{"compound": "orthorhombic Ca2Ga2O5(010) with an orthorhombic perovskite NaMgF3(001) overlayer", "method": "r2SCAN+rVV10", "interface separation energy [J/m^2]": 1.68, "minimum distance across the interface d_min [Å]": 1.94, "interface dipole potential [eV]": -0.527}
{"compound": "tetragonal Mg2Rh5SnB2", "space_group": "P4/mbm", "method": "DFT-r2SCAN", "principal component of the electric field gradient at the boron site [×10²¹ V/m²]": 0.29, "quadrupole asymmetry parameter for boron": 0.36, "size of the B NMR quadrupolar coupling CQ [MHz]": 0.285, "maximum boron nuclear quadrupole resonance (NQR) frequency [MHz]": 0.146}
{"compound": "tetragonal InBi(102)/4H SiC(11-20) contact", "method": "r2SCAN+rVV10 with HSE06 band edges", "remark": "this method failed a lab check: a barrier's change between two metals on one substrate", "Schottky barrier to the conduction band [eV]": 1.69, "Schottky barrier to the valence band [eV]": 1.46}
{"compound": "monoclinic Ba4PdAu", "space_group": "C2/c", "system": "(001) facet, 9.5 Å film", "method": "optB88-vdW", "vacuum work function [eV]": 1.34}
{"compound": "monoclinic Cu2HgSiTe3Se", "space_group": "Cm", "system": "temperature: 300, mass of: Hg, mass: 65.0", "method": "Boltzmann equation in the hybrid HSE06, with Hg's mass set to 65", "average lattice thermal conductivity at 300 K from the Boltzmann transport equation (HSE06, mass of one element changed) [W m-1 K-1]": 2.56, "largest eigenvalue of the κl tensor at 300 K (Peierls–Boltzmann equation, HSE06, mass of one species rescaled) [W m-1 K-1]": 2.90, "lowest directional κL at 300 K from the HSE06 phonon Boltzmann transport equation with one element's mass modified [W m-1 K-1]": 2.32, "phonon thermal conductivity anisotropy (highest/lowest direction) at 300 K from the Boltzmann equation in HSE06, with mass substitution on one element": 1.25, "average isotopically pure lattice thermal conductivity at 300 K (BTE, HSE06, atomic mass of one element changed) [W m-1 K-1]": 2.57, "average phonon linewidth-to-frequency ratio at 300 K from the HSE06 Boltzmann transport equation with the mass of one element altered [%]": 2.92}
{"compound": "monoclinic LiV2Br8", "space_group": "C2/m", "method": "r2SCAN+U+rVV10", "spontaneous magnetization [T]": 0.10, "spin polarization at the Fermi level [%]": 100}
{"compound": "orthorhombic C2H5LiO2", "space_group": "Pbca", "method": "r2SCAN+rVV10", "H–O nearest-neighbor distance [Å]": 1.07, "H–C nearest-neighbor distance [Å]": 1.10, "Li–O nearest-neighbor distance [Å]": 1.88}
{"compound": "orthorhombic RbVO2(SO4)", "space_group": "P2_12_12_1", "method": "DFT-r2SCAN", "single-crystal elastic constant C44 [GPa]": 12.9, "single-crystal elastic constant C55 [GPa]": 16.3, "single-crystal elastic constant C66 [GPa]": 17.4}
{"compound": "rhombohedral Mg4PtAu2", "space_group": "R-3m", "method": "DFT-r2SCAN", "Fermi-level DOS including spin-orbit effects [per eV per atom]": 0.29}
{"compound": "ZrCuSn2", "space_group": "P4/nmm", "method": "DFT-r2SCAN", "ω_max [cm^-1]": 215, "phonon band centre [cm^-1]": 132, "Debye characteristic temperature from the first moment of the phonon spectrum [K]": 253, "largest phonon band gap [cm^-1]": 0, "zero-point vibrational energy (ZPVE) [meV per atom]": 24.5, "specific heat at constant volume at 298 K [J/(g K)]": 0.245}
{"compound": "GaVO4", "space_group": "I-4", "method": "DFT-r2SCAN", "single-crystal elastic constant C11 [GPa]": 31.9, "single-crystal elastic constant C12 [GPa]": -15.8, "single-crystal elastic constant C13 [GPa]": 6.5, "single-crystal elastic constant C33 [GPa]": 39.2, "single-crystal elastic constant C44 [GPa]": 5.2, "single-crystal elastic constant C66 [GPa]": 12.9}
{"compound": "monoclinic CsCuInCl6", "space_group": "C2", "method": "r2SCAN+rVV10", "electron effective mass for density of states calculations [mₑ]": 6.6, "300 K effective density of conduction-band states NC [cm⁻³]": 4.3e+20, "energy separation to the next conduction band of the same spin [eV]": 2.61, "separation between the spin-up and spin-down conduction band minima [eV]": 2.48, "effective hole mass [mₑ]": 27, "valence-band density-of-states effective mass [mₑ]": 12}
{"compound": "chlorothionite (K2Cu(SO4)Cl2)", "method": "DFT-HSE06", "calculated electronic band gap [eV]": 3.44}
{"compound": "orthorhombic ordered Cs0.25Na0.75I", "space_group": "Cmmm", "method": "r2SCAN+rVV10 shifted to the HSE06 gap", "E_onset (direct absorption, α = 1/μm) [eV]": 4.40, "calculated E_onset − Eg [eV]": 0.07, "E_onset (direct absorption, α = 10/μm) [eV]": 5.39, "optical absorption coefficient for vertical transitions at a wavelength of 589 nm [per μm]": 0.00, "limiting efficiency of a 0.5-micrometre-thick solar cell based on the direct absorption spectrum [%]": 0.0}
{"compound": "Ba3ScTi2O9", "space_group": "P-3m1", "method": "DFT-r2SCAN", "intraband plasma frequency [eV]": 1.38, "rms band velocity at the Fermi level [×10⁵ m/s]": 1.70, "figure of merit ρ0λ [×10⁻¹⁶ Ω m²]": 47.0, "min. plasma freq. [eV]": 1.04, "largest principal plasma frequency [eV]": 1.52, "figure of merit ρλ along the optimal transport axis [×10⁻¹⁶ Ω m²]": 39.0}
{"compound": "orthorhombic Sc3Pt4In", "space_group": "Pmma", "method": "DFT-r2SCAN", "Sc–Pt nearest-neighbor distance [Å]": 2.77, "Pt–In nearest-neighbor distance [Å]": 2.87}
{"compound": "tetragonal Mg4RhZn3", "space_group": "P4/mmm", "method": "DFT-r2SCAN", "λ_dip (reflectance) [nm]": 490, "reflectivity at the dip wavelength [%]": 68}
{"compound": "rhombohedral MgPtSc2O6", "space_group": "R-3", "method": "DFT-r2SCAN", "one-dimensional rms displacement of Mg atoms at 298 K [Å]": 0.072, "one-dimensional rms displacement of Pt atoms at 298 K [Å]": 0.052, "one-dimensional rms displacement of Sc atoms at 298 K [Å]": 0.068, "one-dimensional rms displacement of O atoms at 298 K [Å]": 0.073}
{"compound": "rhombohedral IrNi", "space_group": "R-3m", "system": "Pt replacing Ni, 1 in 16", "method": "DFT-r2SCAN", "DOS near EF (about ±0.4 eV) [states/eV per atom]": 1.357}
{"compound": "MoS1.257Se0.743", "space_group": "R3m", "system": "random alloy", "method": "DFT-HSE06", "calculated band gap including spin-orbit coupling [eV]": 1.44, "calculated Eg (direct) [eV]": 2.04, "calculated bowing constant of the band gap [eV]": -0.02}
{"compound": "trigonal CaMg2Bi2(01-11) with an orthorhombic Sr3As4(010) overlayer, coincidence cell 2", "method": "r2SCAN+rVV10", "interface separation energy [J/m^2]": 0.439, "minimum distance across the interface d_min [Å]": 2.66, "interface dipole potential [eV]": -1.53}
{"compound": "orthorhombic CsNa2Bi", "space_group": "Pmmn", "system": "-1.5% uniaxial strain along [010]", "method": "DFT-PBEsol", "lowest optical phonon frequency at Γ (imaginary shown as negative) [cm^-1]": 38.08}
{"compound": "tetragonal Ti2MnPdPt2Al2", "space_group": "P-4m2", "method": "DFT-r2SCAN", "d(log moment)/d(log volume)": 1.71, "modulus of hydrostatic compression [GPa]": 159}
{"compound": "rhombohedral K3Na3MgBr8", "space_group": "R-3m", "method": "r2SCAN+rVV10", "hole effective mass in the ab plane [mₑ]": 3.1, "mh* along c [mₑ]": 7.2}
{"compound": "amorphous zirconium titanium barium oxide (Ti/(Zr+Ti+Ba) = 0.4, Ba/(Zr+Ti+Ba) = 0.1)", "method": "r2SCAN+rVV10", "remark": "a learned potential made the glass", "volumetric mass density [g/cc]": 4.85}
{"compound": "rhombohedral ordered Ge1.5Si1.5C", "space_group": "R3m", "method": "HSE03", "DOS near EF (about ±0.2 eV) [states/eV per atom]": 0.107}
{"compound": "ScHf3Mn8", "space_group": "Cm", "method": "DFT-r2SCAN", "spontaneous magnetization [T]": 0.28, "spin polarization at the Fermi level [%]": 19}
{"compound": "tetragonal W2B(211) with a tetragonal TiAlN2(001) [rock salt (100)] overlayer", "method": "r2SCAN+rVV10", "interface separation energy [J/m^2]": 3.39, "minimum distance across the interface d_min [Å]": 2.16, "contact potential difference Φ(TiAlN2) − Φ(W2B) [eV]": -3.28}
{"compound": "Dy3Ir4Ge13", "space_group": "Pm-3n", "method": "DFT-r2SCAN", "mean net atomic charge of Dy from Bader analysis [e]": 1.66, "mean net atomic charge of Ir from Bader analysis [e]": -1.17, "mean net atomic charge of Ge from Bader analysis [e]": -0.02}
{"compound": "tetragonal Ti2Pt9In", "space_group": "P4/mmm", "system": "neutral Pt vacancy (site 3 of 4), 24-atom cell, from the pure elements", "method": "DFT-r2SCAN", "defect formation energy [eV]": 2.15}
{"compound": "orthorhombic Cu3VO6", "space_group": "Cmc2_1", "method": "r2SCAN+U+rVV10", "shear modulus [GPa]": 32, "modulus of elasticity in tension [GPa]": 82}
{"compound": "monoclinic YScZn3", "space_group": "C2/m", "method": "DFT-r2SCAN", "principal component of the electric field gradient at the yttrium site [×10²¹ V/m²]": -2.94, "quadrupole asymmetry parameter for yttrium": 0.46, "principal component of the electric field gradient at the scandium site [×10²¹ V/m²]": -0.89, "quadrupole asymmetry parameter for scandium": 0.51, "size of the Sc NMR quadrupolar coupling CQ [MHz]": 4.72, "maximum scandium nuclear quadrupole resonance (NQR) frequency [MHz]": 0.985}